| compound | symmetry | theory | remark | ΔE_mix vs. I222 AcAg2BS4 and I222 AcAg2BSe4 [meV atom⁻¹] |
|---|---|---|---|---|
| AcAg2BSeS3 | P1, no. 1 | AM05 | doubtful: it includes the strain energy of another functional's geometry | 3.919 |